Calculated properties

Calculations on the Ni-Au-Cu compound NiAu2Cu5 in Pmmm with r²SCAN yield a unit cell volume (Z = 1) of 104.3 Å³.

Calculations on Ruddlesden–Popper NaPrTiO4 with r²SCAN yield a unit cell volume (14 atoms) of 180.7 Å³.